DFT results

Within r2SCAN+rVV10, CsPbScTe3 (space group P21/m) is found to have an energy above the ground-state hull of 53 meV atom⁻¹, a crystal binding energy relative to isolated atoms of 3.70 eV/atom, a density ρ of 5.64 g cm⁻³ and a ΔHf (incl. SOC) of -1.081 eV/atom.
Within HSE06, BaSrCuAsO (space group P-1) is found to have a volume per atom of 23.0 Å³/atom.
Within r2SCAN shifted to the HSE06 gap, Ag2SeCl (space group P21/c) is found to have a calculated energy difference ΔE (absorption onset minus band gap) of 0.23 eV, a lowest photon energy with direct absorption coefficient α_dir ≥ 10 μm⁻¹ of 2.26 eV, a direct optical absorption coefficient α at λ = 589 nm of 7.2 per μm and an ideal solar cell efficiency for a 0.5 μm thick absorber with direct absorption only of 24.5 %.
Within r2SCAN, LiYGe2O6 (space group C2/c) is found to have an EFG Vzz (Li) of -0.24 ×10²¹ V/m², an EFG asymmetry parameter η at the Li site of 0.19, a Li quadrupolar coupling constant CQ (absolute value) of 0.230 MHz, a maximum lithium nuclear quadrupole resonance (NQR) frequency of 0.115 MHz, an EFG Vzz (Y) of 6.83 ×10²¹ V/m² and an EFG asymmetry parameter η at the Y site of 0.80.
As measured, Zr (P63/mmc) has a density of 6.44 g/cm³ (298 K) and a cohesive energy of 611 kJ/mol (298 K). Within r2SCAN, fcc Zr is found to have a density ρ of 6.49 g cm⁻³, a crystal binding energy relative to isolated atoms of 5.62 eV/atom and a Fermi-level density of states of 1.431 per eV per atom.
tetragonal Zr2Cu was studied in r2SCAN with the coupling to phonons, where its Sommerfeld coefficient γ (r2SCAN, SOC-corrected where applicable) equals 5.35 mJ/(mol K²).
Within r2SCAN, Cu3Au-type MnNi3 is found to have an imaginary part of the interband dielectric function at 3 eV of 22 and an imaginary part of the interband dielectric function at 5 eV of 6.5.
Within r2SCAN, MnNi6Al (space group P4/mmm) is found to have a shear modulus G of 97 GPa and an E-modulus of 249 GPa.
Within HSE06, FrEuW2O8 (space group C2/c) is found to have a calculated Eg (direct) of 2.68 eV.
Within r2SCAN+rVV10 with HSE06 band edges, a hexagonal WS2(0001)/rhombohedral Bi2Te2Se(0001) junction is found to have a VBO (WS2 relative to Bi2Te2Se) of -0.159 eV and a CBO (WS2 relative to Bi2Te2Se) of 1.05 eV.
Hf2Co3Ni (space group R-3m) was studied in r2SCAN + spin-orbit coupling, where its orbital magnetic moment of hafnium with spins along c equals -0.014 μB, its orbital magnetic moment of cobalt with spins along c equals 0.066 μB, its orbital magnetic moment of nickel with spins along c equals 0.008 μB and its orbital moment of Co for a-axis magnetisation equals 0.090 μB.
Within r2SCAN, CdZnSiS4 (space group I-4) is found to have a total magnetic moment per atom of 0.00 μB/atom.